Cd1 Cs1 H6 Rh1 in P312, No. 149 was studied in r2SCAN, where its field gradient Vzz (Cd) equals 20.1 ×10²¹ V/m², its field gradient's asymmetry (Cd) equals 0.00, its field gradient Vzz (H) equals 1.09 ×10²¹ V/m², its field gradient's asymmetry (H) equals 0.30, its quadrupole coupling size (H) equals 0.075 MHz and its highest NQR line (H) equals 0.062 MHz.
Au1 Ca1 F4 in I4/mcm, No. 140 was studied in r2SCAN, where its field gradient Vzz (Ca) equals 1.78 ×10²¹ V/m², its field gradient's asymmetry (Ca) equals 0.00, its quadrupole coupling size (Ca) equals 1.76 MHz, its highest NQR line (Ca) equals 0.377 MHz, its field gradient Vzz (F) equals 11.0 ×10²¹ V/m² and its field gradient's asymmetry (F) equals 0.27.
Within r2SCAN, Cd1 Cl4 Li2 in Imma, No. 74 is found to have a field gradient Vzz (Cd) of -4.06 ×10²¹ V/m² and a field gradient's asymmetry (Cd) of 0.12.
Hg1 I4 In2 Sn1 in C2/m, No. 12 was studied in r²SCAN+rVV10, where its field gradient Vzz (In) equals 3.71 ×10²¹ V/m², its field gradient's asymmetry (In) equals 0.34, its quadrupole coupling size (In) equals 69.2 MHz, its highest NQR line (In) equals 11.4 MHz, its field gradient Vzz (Sn) equals 1.03 ×10²¹ V/m² and its field gradient's asymmetry (Sn) equals 0.89.
Within r2SCAN, AgBiZnO4 in Imma is found to have a field gradient Vzz (Ag) of 2.16 ×10²¹ V/m², a field gradient's asymmetry (Ag) of 0.83, a field gradient Vzz (Bi) of -32.0 ×10²¹ V/m², a field gradient's asymmetry (Bi) of 0.90, a quadrupole coupling size (Bi) of 326 MHz and a highest NQR line (Bi) of 50.6 MHz.
Within r2SCAN, La2Fe2Si2B in C2/m is found to have a field gradient Vzz (La) of 3.08 ×10²¹ V/m², a field gradient's asymmetry (La) of 0.19, a quadrupole coupling size (La) of 15.3 MHz, a highest NQR line (La) of 3.27 MHz, a field gradient Vzz (Fe) of 3.53 ×10²¹ V/m² and a field gradient's asymmetry (Fe) of 0.84.
Bi2 S2 Se1 in Immm, No. 71 was studied in r²SCAN+rVV10, where its field gradient Vzz (Bi) equals 14.4 ×10²¹ V/m², its field gradient's asymmetry (Bi) equals 0.01, its quadrupole coupling size (Bi) equals 147 MHz, its highest NQR line (Bi) equals 24.5 MHz, its field gradient Vzz (Se) equals -27.1 ×10²¹ V/m² and its field gradient's asymmetry (Se) equals 0.12.
K2RuBr6 in C2/m was studied in r²SCAN+rVV10, where its field gradient Vzz (Ru) equals 19.5 ×10²¹ V/m², its field gradient's asymmetry (Ru) equals 0.23, its quadrupole coupling size (Ru) equals 217 MHz and its highest NQR line (Ru) equals 64.3 MHz.
Within r²SCAN+U, Ni1 Np1 O6 Y1 in P-31c, No. 163 is found to have a field gradient Vzz (Y) of -2.83 ×10²¹ V/m², a field gradient's asymmetry (Y) of 0.00, a field gradient Vzz (Ni) of -0.82 ×10²¹ V/m², a field gradient's asymmetry (Ni) of 0.00, a quadrupole coupling size (Ni) of 3.23 MHz and a highest NQR line (Ni) of 1.61 MHz.
La6Mg5Ga in Cmmm was studied in r2SCAN, where its field gradient Vzz (Ga) equals -0.83 ×10²¹ V/m², its field gradient's asymmetry (Ga) equals 0.53, its quadrupole coupling size (Ga) equals 3.44 MHz and its highest NQR line (Ga) equals 1.80 MHz.
Within r2SCAN, Au4 H1 Rb7 in C2/m, No. 12 is found to have a field gradient Vzz (H) of 0.13 ×10²¹ V/m², a field gradient's asymmetry (H) of 0.32, a quadrupole coupling size (H) of 0.0092 MHz and a highest NQR line (H) of 0.0076 MHz.
Within r2SCAN, La2RuAu in P2/m is found to have a field gradient Vzz (La) of 7.10 ×10²¹ V/m², a quadrupole coupling size (La) of 35.4 MHz, a highest NQR line (La) of 7.55 MHz, a field gradient Vzz (Ru) of -12.1 ×10²¹ V/m² and a field gradient's asymmetry (Ru) of 0.16.
Ag3 Ca1 La1 in Cmcm, No. 63 was studied in r2SCAN, where its field gradient Vzz (Ca) equals 0.22 ×10²¹ V/m², its field gradient's asymmetry (Ca) equals 0.15, its quadrupole coupling size (Ca) equals 0.219 MHz, its highest NQR line (Ca) equals 0.047 MHz, its field gradient Vzz (La) equals 3.73 ×10²¹ V/m² and its field gradient's asymmetry (La) equals 0.12.
Within r2SCAN, Al2 Ga3 Zn1 in P-1, No. 2 is found to have a field gradient Vzz (Zn) of -2.12 ×10²¹ V/m², a field gradient's asymmetry (Zn) of 0.80, a quadrupole coupling size (Zn) of 6.24 MHz, a highest NQR line (Zn) of 1.70 MHz, a field gradient Vzz (Al) of -0.87 ×10²¹ V/m² and a field gradient's asymmetry (Al) of 0.42.
Within r2SCAN, Mo1 Ta1 W1 in P3m1, No. 156 is found to have a field gradient Vzz (Ta) of 3.23 ×10²¹ V/m², a field gradient's asymmetry (Ta) of 0.00, a quadrupole coupling size (Ta) of 247 MHz, a highest NQR line (Ta) of 53.0 MHz, a field gradient Vzz (W) of -2.64 ×10²¹ V/m² and a field gradient's asymmetry (W) of 0.00.
Within r2SCAN, Bi12 Ga1 O20 in I23, No. 197 is found to have a field gradient Vzz (Bi) of -63.5 ×10²¹ V/m², a field gradient's asymmetry (Bi) of 0.15, a quadrupole coupling size (Bi) of 648 MHz, a highest NQR line (Bi) of 108 MHz and a field gradient Vzz (Ga) of 0.00 ×10²¹ V/m².
Within r2SCAN, Ge1 O6 Sn1 Ti1 in P-31c, No. 163 is found to have a field gradient Vzz (Ti) of 2.18 ×10²¹ V/m², a field gradient's asymmetry (Ti) of 0.00, a quadrupole coupling size (Ti) of 13.0 MHz, a highest NQR line (Ti) of 2.78 MHz, a field gradient Vzz (Sn) of -1.15 ×10²¹ V/m² and a field gradient's asymmetry (Sn) of 0.00.
LiSrNiF6 in P-31c was studied in r²SCAN+U, where its field gradient Vzz (Li) equals 0.00 ×10²¹ V/m², its field gradient Vzz (Sr) equals -4.38 ×10²¹ V/m², its field gradient's asymmetry (Sr) equals 0.00, its quadrupole coupling size (Sr) equals 32.3 MHz, its highest NQR line (Sr) equals 5.39 MHz and its field gradient Vzz (Ni) equals 16.7 ×10²¹ V/m².
CaMnZr2N4 in Cmcm was studied in r2SCAN, where its field gradient Vzz (Ca) equals 2.62 ×10²¹ V/m², its field gradient's asymmetry (Ca) equals 0.55, its quadrupole coupling size (Ca) equals 2.59 MHz, its highest NQR line (Ca) equals 0.537 MHz, its field gradient Vzz (Mn) equals 1.25 ×10²¹ V/m² and its field gradient's asymmetry (Mn) equals 0.63.
Cs1 Hg1 Pu1 S3 in Cmcm, No. 63 was studied in r²SCAN+rVV10, where its field gradient Vzz (Cs) equals 5.89 ×10²¹ V/m², its field gradient's asymmetry (Cs) equals 0.03, its quadrupole coupling size (Cs) equals 0.488 MHz and its highest NQR line (Cs) equals 0.105 MHz.
Within r2SCAN, double perovskite Sr₂CaMoO₆ is found to have a field gradient Vzz (Sr) of -4.39 ×10²¹ V/m², a field gradient's asymmetry (Sr) of 0.17, a quadrupole coupling size (Sr) of 32.4 MHz, a highest NQR line (Sr) of 5.38 MHz, a field gradient Vzz (Ca) of 0.54 ×10²¹ V/m² and a field gradient's asymmetry (Ca) of 0.71.
Within r2SCAN, K4 Na1 O12 U3 in Im-3m, No. 229 is found to have a field gradient Vzz (K) of 0.11 ×10²¹ V/m², a field gradient's asymmetry (K) of 0.00, a quadrupole coupling size (K) of 0.156 MHz, a highest NQR line (K) of 0.078 MHz and a field gradient Vzz (Na) of 0.00 ×10²¹ V/m².
Within r2SCAN, K6Na14ZnTl18 in Pm-3 is found to have a field gradient Vzz (K) of -1.98 ×10²¹ V/m², a field gradient's asymmetry (K) of 0.21, a quadrupole coupling size (K) of 2.89 MHz, a highest NQR line (K) of 1.46 MHz and a field gradient Vzz (Zn) of 0.00 ×10²¹ V/m².
Zn3InSb3 in R-3 was studied in r²SCAN+rVV10, where its field gradient Vzz (Zn) equals -1.69 ×10²¹ V/m², its field gradient's asymmetry (Zn) equals 0.61, its quadrupole coupling size (Zn) equals 4.99 MHz, its highest NQR line (Zn) equals 1.41 MHz, its field gradient Vzz (In) equals 0.19 ×10²¹ V/m² and its field gradient's asymmetry (In) equals 0.00.